Calculated properties

r2SCAN+rVV10 run on Hf2VTe2 (space group I4/mmm) finished: largest atom-resolved magnetic moment = 1.71 μB, μ0M = 0.00 T, abs(P(EF)) = 0.0 %, magnetic energy difference ΔE = E_other − EFM (lowest-energy other order) = -9 meV per magnetic atom
r2SCAN+rVV10 run on VI2 (space group Pbcn) finished: largest atom-resolved magnetic moment = 2.66 μB, μ0M = 0.38 T, magnetic energy difference ΔE = E_other − EFM (lowest-energy other order) = 6.1 meV per magnetic atom
r2SCAN+U run on Cu2NiCrO4 (space group P2/m) finished: largest atom-resolved magnetic moment = 2.36 μB, μ0M = 0.54 T, abs(P(EF)) = 100 %, magnetic energy difference ΔE = E_other − EFM (lowest-energy other order) = 27 meV per magnetic atom
r2SCAN+rVV10 run on MnNi2P (space group Cmcm) finished: largest atom-resolved magnetic moment = 3.39 μB, μ0M = 0.00 T, abs(P(EF)) = 0.0 %, magnetic energy difference ΔE = E_other − EFM (lowest-energy other order) = -68 meV per magnetic atom
r2SCAN meta-GGA run on LiCuO2 (space group Fd-3m) finished: largest atom-resolved magnetic moment = 1.01 μB, μ0M = 0.68 T, magnetic energy difference ΔE = E_other − EFM (lowest-energy other order) = 19 meV per magnetic atom
r2SCAN meta-GGA run on HgTi2OTe2 (space group P4/mmm) finished: largest atom-resolved magnetic moment = 0.48 μB, μ0M = 0.00 T, abs(P(EF)) = 0.0 %, magnetic energy difference ΔE = E_other − EFM (lowest-energy other order) = -24 meV per magnetic atom
r2SCAN meta-GGA run on MnVO(PO4) (space group C2/c) finished: largest atom-resolved magnetic moment = 4.15 μB, μ0M = 0.39 T
r2SCAN+U run on Pb2TiTcO6 (space group Pnc2) finished: largest atom-resolved magnetic moment = 1.49 μB, μ0M = 0.00 T, magnetic energy difference ΔE = E_other − EFM (lowest-energy other order) = -269 meV per magnetic atom
DFT (PBE) run on LiCr2Te4 (space group C2/m) finished: largest atom-resolved magnetic moment = 2.89 μB, μ0M = 0.36 T, abs(P(EF)) = 45 %, magnetic energy difference ΔE = E_other − EFM (lowest-energy other order) = 10 meV per magnetic atom
r2SCAN meta-GGA run on Sr2NiPtO6 (space group C2/m) finished: largest atom-resolved magnetic moment = 1.74 μB, μ0M = 0.39 T, abs(P(EF)) = 99 %, magnetic energy difference ΔE = E_other − EFM (lowest-energy other order) = 5 meV per magnetic atom
r2SCAN meta-GGA run on BiCuF6 (space group R-3m) finished: largest atom-resolved magnetic moment = 1.19 μB, μ0M = 0.00 T, magnetic energy difference ΔE = E_other − EFM (lowest-energy other order) = -32 meV per magnetic atom
r2SCAN meta-GGA run on UCo3NiB (space group P6/mmm) finished: largest atom-resolved magnetic moment = 1.97 μB, μ0M = 0.05 T, abs(P(EF)) = 45 %